DFT results

Sc3Cu2Cd in P4/mmm by r²SCAN => atomic volume 18.6 Å3/atom